Calculated properties

Task: estimate the PBEsol result for AlB2-type titanium diboride (TiB2).
Answer: entropy at 298.15 K 27.159 J/(mol K)
Measurements on TiB2 (P6/mmm) find a standard entropy of 28.5 J/(mol K) (298.15 K).